Computed values

Cs5AgAs2 (#166); r²SCAN; unit cell volume (hexagonal axes) 979.7 Å³; number of formula units Z 3
Cu4MnS4 (#215); r²SCAN; unit cell volume (Z = 1) 153.2 Å³
BaHSi2B2O8F (#1); r²SCAN; unit cell volume (15 atoms) 159.3 Å³
Nb4GaSi (#97); MACE-MPA-0 (machine-learned potential); unit cell volume 201.5 Å³; number of atoms in the cell 12
ScOF (Pbcm); HSE; unit cell volume 137.9 Å³; number of formula units Z 4
Pb3Ge7 (#160); PET-OMAD-S (machine-learned potential); unit cell volume (hexagonal axes) 814.3 Å³; number of atoms in the cell 30
K2AgVS4 (#70); revPBE+D3; unit cell volume (64 atoms) 1574 Å³
CaLa2HfO6 (R-3); HSE; unit cell volume (hexagonal axes) 441.1 Å³; number of atoms in the cell 30
Y4RhSe2S (#10); r²SCAN; unit cell volume (Z = 1) 188.2 Å³
ordered TiSi0.75Ge0.25 (#10); PET-OMat-S (machine-learned potential); unit cell volume 120.9 Å³; number of atoms in the cell 8; volume per atom 15.11 Å³
NiAgPb4 (#123); GGA-PBEsol; unit cell volume 150.6 Å³; number of atoms in the cell 6
Cu2Al2S3Se (#5); GGA-PBEsol; unit cell volume 303.0 Å³; number of formula units Z 2; volume per atom 18.93 Å³
Ca2RuH6 (#225); r²SCAN; unit cell volume (Z = 4) 370.8 Å³; volume per atom 10.30 Å³
CsClF2 (#12); HSE; unit cell volume (8 atoms) 242.2 Å³; volume per atom 30.27 Å³
ScTaO4 (scandium tantalate) (#115); r²SCAN; unit cell volume 63.42 Å³; number of formula units Z 1
Ti6CO2 (#162); HISS; unit cell volume 108.6 Å³; number of atoms in the cell 9